Within Eliashberg theory (on r2SCAN's linear response, with PBEsol's spin-orbit correction), C1 Ga1 Hf2 [P6_3/mmc] is found to have a r2SCAN electronic specific heat coefficient γ, including any spin-orbit correction of 3.09 mJ/(mol K²), a Tc (anisotropic Eliashberg, r2SCAN, any SOC correction included) of 0.0 K, an electron-phonon coupling strength from r²SCAN with any correction for spin-orbit interaction of 0.28, a Tc (iso. Eliashberg, r2SCAN, incl. any SOC correction) of 0.0 K, a λ × mean-squared phonon energy of 218 meV² and an α²F-weighted log-average phonon energy from r2SCAN, including any correction for SOC of 15.7 meV. Within r2SCAN, Ir1 Li2 Si3 [P6_3/mmc] is found to have an imaginary part of the interband dielectric function at 0.5 eV of 24, an imaginary part of the interband dielectric function at 0.75 eV of 22, an imaginary part of the interband dielectric function at 1 eV of 10, an imaginary part of the interband dielectric function at 1.25 eV of 7.1, an imaginary part of the interband dielectric function at 1.5 eV of 5.1 and an imaginary part of the interband dielectric function at 2 eV of 12. layered perovskite Ca3Ti2O7 was studied in r2SCAN, where its phonon cutoff frequency equals 805 cm^-1, its average phonon frequency ⟨ω⟩ equals 339 cm^-1, its Debye temp. (from avg. phonon frequency) equals 650 K, its widest gap in the phonon density of states equals 45 cm^-1, its energy of zero-point lattice vibrations equals 63.1 meV per atom and its constant-volume specific heat (Cv, 298 K) equals 0.719 J/g·K. Within HSE06+D3, fcc ruthenium monohydride is found to have a calculated density of 11.42 g cm⁻³ and a ΔE vs. competing phases of 83 meV per atom. Within r2SCAN, N28 Si16 Sr3 Ti4 [P-43m] (remark: the magnetic order is undecided) is found to have a maximum local magnetic moment of 0.38 μB, a saturation magnetic polarisation Js of 0.04 T, a spin polarization ratio at the Fermi energy (absolute value) of 100 % and an E(lowest non-FM order) − E(FM) of 2 meV per magnetic atom. Within r2SCAN, Hf1 O6 Sr2 Y1 [P2_1/c] is found to have a density of states at the Fermi level of 0.71 per eV per atom. WS2(0001) grown on GaAs(110) was studied in r2SCAN+rVV10, where its ideal work of separation (W_sep) equals 0.253 J m⁻², its d_min (film–substrate) equals 3.43 Å and its interface dipole equals 0.0599 eV. Cl8 Rb1 Tl2 U1 [P2/m] was studied in r2SCAN+rVV10, where its E_hull equals 73 meV per atom, its cohesive energy of the solid equals 3.60 eV per atom, its calculated density equals 4.29 g cm⁻³ and its formation enthalpy with spin-orbit coupling equals -1.749 eV per atom. Within r2SCAN+rVV10 with HSE06 band edges, TlF(100) with an Al(111) overlayer (remark: this method failed a lab check: a barrier's change between two metals on one substrate) is found to have a φBn of 1.03 eV and a φBp of 2.46 eV. N1 Se5 Ti4 [C2/m] was studied in r2SCAN, where its ε1 at 633 nm equals 3.8 and its imaginary relative permittivity (2nk) at 633 nm equals 15. Within PBEsol+DMFT at 600 K with U = 5.3 eV and a fixed double counting, paramagnetic, Cd1 N1 Ni3 [Pm-3m] (u: 5.3, double counting: fixed, kelvin: 600) is found to have a DMFT-calculated electronic gap of the paramagnet of 0.0 eV, a mass enhancement m*/m from DFT+DMFT of 1.20, a γ per formula unit (DMFT) of 9.6 mJ/(mol K²), a largest dynamically screened local magnetic moment along a single axis in the paramagnetic phase (DMFT) of 0.10 μB and a highest DMFT-calculated instantaneous local moment along the quantization axis of 1.00 μB. A neutral Se vacancy (next to 2 Bi and 1 In) in Bi2InSe4I [C2/m] (24-atom cell, from the pure elements) was studied in r2SCAN-L (remark: doubtful: it includes the strain energy of another functional's geometry), where its energy of formation equals 1.87 eV. Cs5 F4 I1 [C2/m] was studied in r2SCAN+rVV10, where its electron band mass equals 0.47 m0. The (10-2) surface of La3BiO3 [C2/m] (ending in 2 O over O) was studied in r2SCAN, where its average surface stress (fxx + fyy)/2 (positive in tension) equals 1.1 N/m. Within r2SCAN, the (110) surface of In2SiTe [I-42d] is found to have a γ_surf of 0.53 J m⁻². Pb2HfTiSe6 [P-1] was studied in r2SCAN (remark: doubtful: the cell and its end members may not have kept one structure), where its alloy formation enthalpy from the P-1 parent compounds PbHfSe3 and PbTiSe3 equals 3.985 meV per atom. Ca2 N3 W1 [P-1] was studied in r2SCAN, where its Frohlich constant for electrons equals 1.62, its polaron binding energy for electrons equals 75 meV, its electron effective mass including polaronic renormalisation equals 1.2 m0, its αh equals 2.71, its hole polaron binding energy equals 130 meV and its hole polaron effective mass equals 4.4 m0. SrZn2F6 [C2/m] was studied in r2SCAN, where its C44 equals 29.7 GPa, its C55 equals 35.7 GPa, its C66 equals 12.1 GPa, its C15 equals 8.0 GPa, its C25 equals 10.6 GPa and its C35 equals -11.8 GPa. AST zeolite SiO2 [Fm-3m] was studied in r2SCAN, where its ΔEf equals -3.00 eV per atom. When SiO2 (alpha quartz, P3121) is measured, the formation enthalpy is -910.94 kJ/mol. HfNbSe4 [C2/m] was studied in r2SCAN+rVV10, where its color coordinate L* equals 64, its CIELAB a* equals 4, its colour coordinate b* equals 8 and its C* (CIELAB color) equals 9. Al and Sc on each other's sites in C15 ScAl2 [Fd-3m] (charge: 0) was studied in r2SCAN, where its E_f (close antisite pair) equals 2.96 eV. Ag1 Mn3 O8 [C2/m] was studied in r2SCAN+U, where its lattice vibrational free energy at 50 K equals 68 meV per atom, its lattice vibrational free energy at 100 K equals 66 meV per atom, its lattice vibrational free energy at 200 K equals 57 meV per atom, its lattice vibrational free energy at 298 K equals 39 meV per atom, its lattice vibrational free energy at 600 K equals -48 meV per atom and its lattice vibrational free energy at 1000 K equals -220 meV per atom. Dy1 Na3 Nd2 Se6 [C2/m] was studied in r2SCAN+rVV10, where its dNN(Dy–Se) equals 2.87 Å, its dNN(Nd–Se) equals 2.95 Å and its dNN(Na–Se) equals 3.00 Å. Al2 Mn1 Te4 [I-4] was studied in r2SCAN+rVV10, where its C11 equals 47.2 GPa, its C12 equals 22.0 GPa, its C13 equals 27.8 GPa, its C33 equals 49.7 GPa, its C44 equals 25.9 GPa and its C66 equals 21.8 GPa. Within r2SCAN+rVV10, HfF4·3H2O [P2_1/c] is found to have a cohesive energy with SOC of 4.49 eV per atom. Within MS1, Lu1 N2 Y1 [P-3m1] (external pressure of 8 GPa) is found to have a volume per atom of 13.5 Å3/atom. Er3Co2Ge4 [C2/m] was studied in r2SCAN, where its width of the photon-energy range with indefinite permittivity equals 0.00 eV, its chroma C* equals 2, its L* equals 73, its CIELAB a* equals 1, its colour coordinate b* equals 1 and its lowest plasma energy Ep over electric-field directions equals 1.73 eV. Within r2SCAN+rVV10, Ca4 La1 Se5 [I4/mmm] is found to have a ΔEf of -2.30 eV per atom. C4H5CdClN2O3 [P2_1/c] was studied in r2SCAN+rVV10, where its mean net atomic charge of Cd from Bader analysis equals 1.34 e, its mean net atomic charge of C from Bader analysis equals 0.66 e, its mean net atomic charge of O from Bader analysis equals -1.25 e, its mean net atomic charge of N from Bader analysis equals -0.80 e, its mean net atomic charge of H from Bader analysis equals 0.41 e and its mean net atomic charge of Cl from Bader analysis equals -0.67 e. Within r2SCAN, In3 Pt12 V1 [P4/mmm] is found to have a volume per atom of 15.8 Å3/atom. Within r2SCAN, C3 Mn2 U2 [C2/m] is found to have an ε1 at 633 nm of -0.23 and an imaginary relative permittivity (2nk) at 633 nm of 25. The neutral point defect V_Ni in F6 Hg1 Ni1 [R-3] (supercell of 32 atoms) was studied in PBEsol+DMFT, where its largest lasting magnetic moment of any d shell in the paramagnetic regime equals 0.201 μB and its largest instantaneous d-shell magnetic moment equals 1.162 μB.